[r2SCAN meta-GGA] hexagonal Sr5Mg18Si13 (P-62m): plasma frequency = 1.23 eV, rms Fermi velocity = 4.54 ×10⁵ m/s, resistivity times mean free path = 153 ×10⁻¹⁶ Ω m², lowest plasma frequency = 0.45 eV, highest plasma frequency = 2.03 eV, resistivity times mean free path along best axis = 58.3 ×10⁻¹⁶ Ω m²
[r2SCAN meta-GGA] K2Ca2I5Br (Amm2): volume = 39.2 Å³ per atom
[r2SCAN meta-GGA] orthorhombic LaTaCuSi (Amm2): volume = 20.3 Å³ per atom
[HSE06 hybrid DFT] orthorhombic Li2S2O6·2H2O (Pnma): computed band gap = 7.40 eV
[r2SCAN meta-GGA] tetragonal ScMg4Zr2 (I4/mmm): nearest neighbours (Mg–Mg) = 3.13 Å, nearest neighbours (Zr–Zr) = 3.16 Å, nearest neighbours (Sc–Sc) = 3.19 Å
[r2SCAN meta-GGA] Heusler TaCo2Al, substitutional niobium impurity at the cobalt site, 1 in 16: substitution energy = 2.65 eV
[r2SCAN meta-GGA] tetragonal CsPaV2O7 (P4/mmm): electrons per atom (filled shells, Cs 5p) = 5.9, band centre from the valence band top (filled shells, Cs 5p) = -8.43 eV, electrons per atom (filled shells, Pa 6d) = 1.4, band centre from the valence band top (filled shells, Pa 6d) = -5.54 eV, electrons per atom (filled shells, Pa 5f) = 1.4, band centre from the valence band top (filled shells, Pa 5f) = -3.71 eV
[r2SCANh] monoclinic BiMg16Sb7N24 (Pm): net magnetic moment = 0.00 μB per atom
[DFT (PBEsol)] Hf2Pt3S7Se3, neutral Se vacancy (site 1 of 3) in a sheet, 30-atom cell: computed widest gap near the Fermi level = 0.605 eV, computed gap between filled and empty levels = 0.548 eV
[r2SCAN meta-GGA] paratellurite (tellurium(IV) oxide), (101)-oriented surface: surface ionization energy = 6.35 eV
[r2SCAN meta-GGA] hexagonal Ta3InC2 (P63/mmc): electrons per atom (filled shells, C 2p) = 3.3, band centre from the Fermi level (filled shells, C 2p) = -5.13 eV
[r2SCAN meta-GGA] Cd3HgS2Te2 (R3m), P substituting for Te (next to 1 Cd and 3 Hg), 1 in 8 (remark: doubtful: the moment doesn't fit the electron count, so bands are partly filled on this k-mesh): net spin moment of the cell = 0.554 μB, largest spin moment on one atom = 0.062 μB
[r2SCAN + SOC] rhombohedral strontium silicofluoride (R-3m), holes: highest power factor over relaxation time (300 K) = 8.4 ×10¹⁰ W/(m K² s), highest power factor over relaxation time (600 K) = 20 ×10¹⁰ W/(m K² s), highest power factor over relaxation time (900 K) = 28 ×10¹⁰ W/(m K² s)
[r2SCAN meta-GGA] Sr2ZnNbO6 (C2/m): site moments (Zn) = 0.15 μB
[r2SCAN meta-GGA] Li2CeAgBi2 (P-3m1): volume = 24.0 Å³ per atom
[r2SCAN meta-GGA] tetragonal Ag2TcF6 (P42/mnm): energy above hull = 0.0 meV/atom, cohesive energy = 3.84 eV/atom, density = 4.95 g/cm³